DFT results

| Compound | Functional | Remark | Result |
|---|---|---|---|
| bcc Cr(111)/rhombohedral RbHoO₂(0001) | r2SCAN+rVV10 | this method failed a lab check: work of separation | ideal work of separation (W_sep) 0.32 J m⁻² |
| cubic TaN(100)/rhombohedral RbNdSe₂(0001) | r2SCAN+rVV10 | this method failed a lab check: work of separation | ideal work of separation (W_sep) 0.24 J m⁻² |
| face-centered cubic Au(100)/cubic LaS(100) | r2SCAN+rVV10 | - | ideal work of separation (W_sep) 2.19 J m⁻²; shortest film–substrate distance 3.22 Å; CPD 3.19 eV |
| eulytine-type Bi₄Ge₃O₁₂(100)/tetragonal SrO₂(001) | r2SCAN+rVV10 | - | ideal work of separation (W_sep) 0.36 J m⁻²; shortest film–substrate distance 2.53 Å |